With r2SCAN+U+rVV10, we obtain for C6H8FeKN3O10 [P2/c] an O–H nearest-neighbor distance of 0.97 angstrom, a C–O nearest-neighbor distance of 1.24 angstrom, a C–N nearest-neighbor distance of 1.32 angstrom, a Fe–N nearest-neighbor distance of 2.09 angstrom and a K–O nearest-neighbor distance of 2.71 angstrom.
Calculations on Cs2Zn3GeAs4 [C222] with r2SCAN+rVV10 yield a Ge–As nearest-neighbor distance of 2.49 angstrom, a Zn–As nearest-neighbor distance of 2.54 angstrom and a Cs–As nearest-neighbor distance of 3.66 angstrom.
With r2SCAN+rVV10, we obtain for C15H14N2O4 [C2/c] a C–H nearest-neighbor distance of 1.08 angstrom, a C–O nearest-neighbor distance of 1.21 angstrom, a C–N nearest-neighbor distance of 1.34 angstrom and a distance between nearest carbon atoms of 1.39 angstrom.
With r2SCAN+rVV10, we obtain for PdF4 (palladium tetrafluoride) [P2/c] a Pd–F nearest-neighbor distance of 1.85 angstrom.
Calculations on Nb3SiTe6 [Pnma] with r2SCAN+rVV10 yield a Si–Te nearest-neighbor distance of 2.69 angstrom, a Nb–Si nearest-neighbor distance of 2.72 angstrom and a Nb–Te nearest-neighbor distance of 2.75 angstrom.
With r2SCAN+U, we obtain for CuCrF5 [C2/m] a Cu–F nearest-neighbor distance of 1.87 angstrom and a Cr–F nearest-neighbor distance of 1.89 angstrom.
With r2SCAN+rVV10, we obtain for Ca4BiAsN [Cmcm] a Ca–N nearest-neighbor distance of 2.36 angstrom, a Ca–As nearest-neighbor distance of 3.11 angstrom and a Ca–Bi nearest-neighbor distance of 3.13 angstrom.
Calculations on CsAgOsBr6 [P312] with r2SCAN+rVV10 yield an Os–Br nearest-neighbor distance of 2.49 angstrom, an Ag–Br nearest-neighbor distance of 2.82 angstrom and a Cs–Br nearest-neighbor distance of 3.55 angstrom.
Calculations on Mg3RhSn2 [Immm] with r²SCAN yield a Rh–Sn nearest-neighbor distance of 2.80 angstrom and a Mg–Sn nearest-neighbor distance of 2.86 angstrom.
Calculations on SrCuScSe3 [P2_1/m] with r²SCAN yield a Cu–Se nearest-neighbor distance of 2.45 angstrom, a Sc–Se nearest-neighbor distance of 2.68 angstrom and a Sr–Se nearest-neighbor distance of 3.11 angstrom.
Calculations on BaCaAu10 [Pmmm] with r²SCAN yield a distance between nearest gold atoms of 2.78 angstrom, a Ca–Au nearest-neighbor distance of 3.11 angstrom and a Ba–Au nearest-neighbor distance of 3.35 angstrom.
With r2SCAN+rVV10, we obtain for PuHgInSb [Pmmm] a Hg–In nearest-neighbor distance of 3.16 angstrom and a Pu–Sb nearest-neighbor distance of 3.16 angstrom.
With r²SCAN, we obtain for Ba3InTe2O9 [P-3m1] a Te–O nearest-neighbor distance of 2.03 angstrom, an In–O nearest-neighbor distance of 2.17 angstrom and a Ba–O nearest-neighbor distance of 2.98 angstrom.
Calculations on RbCuH2 [Fd-3m] with r²SCAN yield a Cu–H nearest-neighbor distance of 1.68 angstrom and a Rb–H nearest-neighbor distance of 3.22 angstrom.
With r2SCAN+rVV10, we obtain for Tl2DyBiSe4 [P2/m] a Dy–Se nearest-neighbor distance of 2.87 angstrom, a Bi–Se nearest-neighbor distance of 2.94 angstrom and a Tl–Se nearest-neighbor distance of 3.24 angstrom.
With r²SCAN, we obtain for Ba3Sc2TeO9 [P6_3mc] a Te–O nearest-neighbor distance of 1.92 angstrom, a Sc–O nearest-neighbor distance of 1.97 angstrom and a Ba–O nearest-neighbor distance of 2.85 angstrom.
Calculations on Zr4In2CP [P-3m1] with r²SCAN yield a Zr–C nearest-neighbor distance of 2.34 angstrom, a Zr–P nearest-neighbor distance of 2.51 angstrom and a Zr–In nearest-neighbor distance of 3.16 angstrom.
Calculations on ZrPd5Al [P4/mmm] with r²SCAN yield a Pd–Al nearest-neighbor distance of 2.50 angstrom, a distance between nearest palladium atoms of 2.82 angstrom and a Zr–Pd nearest-neighbor distance of 2.82 angstrom.
Calculations on ScHfIn2 [P4/mmm] with r²SCAN yield a Hf–In nearest-neighbor distance of 3.12 angstrom and a distance between nearest scandium atoms of 3.14 angstrom.
With r²SCAN, we obtain for CrFe3Rh4 [P4/mmm] a Fe–Rh nearest-neighbor distance of 2.58 angstrom and a Cr–Rh nearest-neighbor distance of 2.63 angstrom.
With r²SCAN, we obtain for Co2Pd2Pt3 [C2/m] a distance between nearest cobalt atoms of 2.61 angstrom, a Co–Pt nearest-neighbor distance of 2.62 angstrom and a distance between nearest palladium atoms of 2.69 angstrom.
With r²SCAN, we obtain for La2FeRu3 [R-3m] a Fe–Ru nearest-neighbor distance of 2.63 angstrom and a La–Ru nearest-neighbor distance of 3.03 angstrom.
With r²SCAN, we obtain for Ce2CdO2Se2 [P4_2/nmc] a Ce–O nearest-neighbor distance of 2.35 angstrom and a Cd–Se nearest-neighbor distance of 2.67 angstrom.
With r2SCAN+rVV10, we obtain for C8H16Br2CuN8O2 [P2_1/c] a C–H nearest-neighbor distance of 1.08 angstrom, a distance between nearest nitrogen atoms of 1.28 angstrom, a C–N nearest-neighbor distance of 1.32 angstrom, a C–O nearest-neighbor distance of 1.41 angstrom, a Cu–N nearest-neighbor distance of 1.97 angstrom and a Cu–Br nearest-neighbor distance of 2.46 angstrom.
Calculations on Lu2Fe12P7 [P-6] with r²SCAN yield a Fe–P nearest-neighbor distance of 2.18 angstrom and a Lu–P nearest-neighbor distance of 2.79 angstrom.
Calculations on Ca2Ir2ZnGa3 [Cm] with r²SCAN yield an Ir–Ga nearest-neighbor distance of 2.52 angstrom, an Ir–Zn nearest-neighbor distance of 2.57 angstrom and a Ca–Ir nearest-neighbor distance of 2.90 angstrom.
Calculations on CaAsN [P2_1/m] with r²SCAN yield an As–N nearest-neighbor distance of 1.80 angstrom and a Ca–N nearest-neighbor distance of 2.36 angstrom.
Calculations on Bi2CuPdO6 [P2_1/c] with r²SCAN yield a Cu–O nearest-neighbor distance of 1.94 angstrom, a Pd–O nearest-neighbor distance of 2.01 angstrom and a Bi–O nearest-neighbor distance of 2.28 angstrom.
Calculations on MnAg2Zn4 [Cmmm] with r²SCAN yield a distance between nearest zinc atoms of 2.66 angstrom, a Mn–Zn nearest-neighbor distance of 2.70 angstrom and an Ag–Zn nearest-neighbor distance of 2.77 angstrom.
Calculations on KLi2CuF8 [P-1] with r²SCAN yield a Cu–F nearest-neighbor distance of 1.77 angstrom, a Li–F nearest-neighbor distance of 1.89 angstrom and a K–F nearest-neighbor distance of 2.74 angstrom.
With r2SCAN+rVV10, we obtain for Ca2NiRh [R3m] a Ni–Rh nearest-neighbor distance of 2.36 angstrom, a Ca–Ni nearest-neighbor distance of 2.97 angstrom and a Ca–Rh nearest-neighbor distance of 2.97 angstrom.
Calculations on VGe2 [Fddd] with r²SCAN yield a V–Ge nearest-neighbor distance of 2.53 angstrom.